Calculated properties

r2SCAN predicts that Y3Ni7Zn2 (space group R-3m, #166) has a real permittivity ε′ at 633 nm of -8.5 and an ε_2 at 633 nm of 21.
the study of a defect (r2SCAN+rVV10, along one configuration coordinate) gives Ge replacing Te in Zn3TeSe2 (space group Cc, #9) a full width at half-maximum (FWHM) of the defect-related PL band at 300 K of 0.31 eV and a total Huang-Rhys (HR) factor of the defect centre of 13.7.
r2SCAN shifted to the HSE06 gap + spin-orbit coupling predicts that KSrBiCl6 (space group P-31c, #163) has a n_o(589 nm) of 1.87 and a n_c(589 nm) of 1.84.
r2SCAN gives Hf4FeCoP2 (space group Pm, #6) an elastic stiffness C46 of 11.6 GPa.